DFT results

Formula, Space group, Method, Result
N₂OScTa, P4mm, BEEF-vdW, cell volume V (5 atoms) 72.24 Å³; volume per atom 14.45 Å³
LaLu₃S₄SeTe, P1, DFT (r2SCAN), unit cell volume (10 atoms) 288.6 Å³
Co₂NiSi₆, Cmmm, DFT-PBEsol, unit cell volume (36 atoms) 453.3 Å³
Ba2PtIrN2, P4/mmm, DFT-PBEsol, volume of the unit cell 125.5 Å³; number of formula units Z 1
AgHg₂InSe₄, P1, GAM, unit cell volume 510.8 Å³; number of atoms in the cell 16; volume per atom 31.92 Å³
ζ-C₃Ta₄, R3̄m, DFT (r2SCAN), "volume of the conventional unit cell (hexagonal axes, Z = 3) 257.9 Å³"
Au₃Pd₅, Cmmm, hybrid DFT (HSE06), unit-cell volume 254.1 Å³; number of atoms in the cell 16
BBe₂F₂HO₃, R32, DFT (r2SCAN), volume of the unit cell (hexagonal axes) 328.1 Å³; number of atoms in the cell 27
CrTaTe₄, Cmmm, DFT-PBEsol, cell volume V (Z = 2) 320.2 Å³
YGaMoO6, P-6c2, DFT (r2SCAN), unit cell volume (Z = 2) 219.6 Å³; volume per atom 12.20 Å³
Al₃In₂P₅, R3m, DFT (r2SCAN), unit cell volume (hexagonal axes) 675.7 Å³; number of formula units Z 3
Bi₂Ni₃Sn₂, C2/m, optB88-vdW, conventional cell volume 283.4 Å³; number of formula units Z 2
anti-NiAs-type BRh, -, DFT-PBEsol, cell volume V 39.84 Å³; number of formula units Z 2
Ag2VF8, C2/m, r2SCAN+rVV10, volume of the conventional unit cell (22 atoms) 291.3 Å³; volume per atom 13.24 Å³
Al₂F₇, R3m, DFT (r2SCAN), "cell volume V (hexagonal axes, Z = 6) 676.6 Å³; volume per atom 12.53 Å³"
Ag₃Br₈Cu, R3̄m, vdW-DF2, "cell volume (hexagonal axes, 36 atoms) 1020 Å³"
Ga₂MoO₆, P1̄, r2SCAN+U, conventional cell volume 195.3 Å³; number of formula units Z 2; volume per atom 10.85 Å³
AlNbNi₆, P6̄m2, DFT (LDA), cell volume V 89.24 Å³; number of formula units Z 1
Al₄MgSr, Cmmm, HISS, cell volume V 268.2 Å³; number of formula units Z 2
B₂BaCu₂, I4/mmm, DFT-PBEsol, conventional cell volume (10 atoms) 157.0 Å³
Nb₅Si₃, I4/mcm, PET-OMAD-S (machine-learned potential), volume of the conventional unit cell (Z = 4) 506.9 Å³
Be₂MgV, P2/m, DFT (r2SCAN), volume of the conventional unit cell (Z = 4) 209.4 Å³
CuIrNiRu, P4mm, DFT-PBEsol, cell volume V (4 atoms) 49.62 Å³
S₆Sr₂TiZr, P4/mmm, DFT-PBEsol, cell volume V 226.6 Å³; number of atoms in the cell 10
AuCu3-type Pt₃Y, -, optB86b-vdW, unit cell volume (Z = 1) 68.64 Å³
BeHg₃STe₃, Amm2, hybrid DFT (HSE06), volume of the conventional unit cell 469.9 Å³; number of atoms in the cell 16
H₂Hf₂I₂SeTe, Pm, HSE06+D3, unit cell volume (Z = 1) 172.5 Å³
C₂F₆S₂Se₆Zn, R3̄, rev-vdW-DF2, cell volume V (hexagonal axes) 1025 Å³; number of atoms in the cell 51
As₄Co₄HfZr₂, Pm, DFT (r2SCAN), volume of the conventional unit cell 175.0 Å³; number of atoms in the cell 11
Ga₂LiRbS₄, I4̄, PET-OMAD-S (machine-learned potential), unit cell volume (16 atoms) 372.8 Å³
Cd₂PbS₄Sn, Pmmm, SevenNet-l3i5 (machine-learned potential), volume of the unit cell (8 atoms) 186.8 Å³
GeO₄Sn, Pmn2₁, MACE-MPA-0 (machine-learned potential), volume of the unit cell 133.6 Å³; number of formula units Z 2; volume per atom 11.13 Å³